- cubic intermetallic Co3Al [Fm-3m]: EAM (force field) volume of the conventional unit cell 173.0 Å³, number of atoms in the cell 16
- orthorhombic lanthanum lutetium rhodium boride (LaLuRh5B4) [Fmm2]: PET-OMAD-S (machine-learned potential) volume of the conventional unit cell (44 atoms) 593.1 Å³
- tetragonal yttrium indium selenide (Y4InSe3) [I4/mmm]: DFT (PBEsol) volume of the conventional unit cell 392.2 Å³, number of formula units Z 2, volume per atom 24.51 Å³
- rhombohedral sodium thallium neptunium bromide (Na2TlNpBr6) [R3]: r2SCAN+rVV10 volume of the conventional unit cell (hexagonal axes) 994.8 Å³, number of atoms in the cell 30
- tetragonal intermetallic Fe4PdAl5 [P4/mmm]: DFT (PBEsol) volume of the conventional unit cell 119.8 Å³, number of atoms in the cell 10
- cubic niobium osmium arsenide (NbOsAs) [F-43m]: revTPSS volume of the conventional unit cell 213.3 Å³, number of atoms in the cell 12
- chalcopyrite-type SnZnP2: DFT (PBEsol) volume of the conventional unit cell 356.8 Å³, number of atoms in the cell 16
- Hf31RuO64 [P-42m]: r2SCAN meta-GGA volume of the conventional unit cell 1059 Å³, number of atoms in the cell 96, volume per atom 11.03 Å³
- trigonal Hg2MgSTe2 [P3m1]: SG4 volume of the conventional unit cell (6 atoms) 182.4 Å³, volume per atom 30.39 Å³
- Bi2Ga2Te3S3 [Pm]: r2SCAN+D3(BJ) volume of the conventional unit cell 268.1 Å³, number of formula units Z 1, volume per atom 26.81 Å³
- monoclinic cobalt germanide (CoGe2) [C2/m]: HSE06 hybrid DFT volume of the conventional unit cell (Z = 4) 168.0 Å³
- rhombohedral ScF3 [R-3c]: r2SCAN meta-GGA volume of the conventional unit cell (hexagonal axes) 392.1 Å³, number of atoms in the cell 24